DFT results

Mn5Ge2 (space group Ibam) was studied in DFT-r2SCAN, where its DOS(EF) equals 0.62 per eV per atom. intermetallic Y6VBi2 (space group P-62m) was studied in r2SCAN+rVV10, where its DOS(EF) equals 0.53 per eV per atom. PdPtGa (space group Pnma) was studied in DFT-r2SCAN, where its DOS(EF) equals 0.41 per eV per atom. Within DFT-r2SCAN, ordered VW0.5Mo0.5 (space group P4/mmm) is found to have a DOS(EF) of 0.70 per eV per atom.